CuGe2MnY (I-4m2) / r2SCAN / Y 4d partial density of states at the Fermi level per eV per Y atom: 0.57 / Mn 3d partial density of states at the Fermi level per eV per Mn atom: 0.64 / Cu 3d partial density of states at the Fermi level per eV per Cu atom: 0.14 / Ge 4s partial density of states at the Fermi level per eV per Ge atom: 0.029 / Ge 4p partial density of states at the Fermi level per eV per Ge atom: 0.24
pyrite-type PdS2 (Pa-3) / r2SCAN / Pd 4d partial density of states at the Fermi level per eV per Pd atom: 0.78 / S 3p partial density of states at the Fermi level per eV per S atom: 0.46
AsNi2Pd (Cmcm) / r2SCAN / Ni 3d partial density of states at the Fermi level per eV per Ni atom: 0.54 / Pd 4d partial density of states at the Fermi level per eV per Pd atom: 0.22 / As 4s partial density of states at the Fermi level per eV per As atom: 0.065 / As 4p partial density of states at the Fermi level per eV per As atom: 0.28
NbW3Mo4 (Pmmm) / r2SCAN / Nb 4d partial density of states at the Fermi level per eV per Nb atom: 0.27 / W 5d partial density of states at the Fermi level per eV per W atom: 0.26 / Mo 4d partial density of states at the Fermi level per eV per Mo atom: 0.50